{"compound": "CsTaSBr4", "space_group": "C2", "method": "r²SCAN", "V/N [Å3/atom]": 34.7}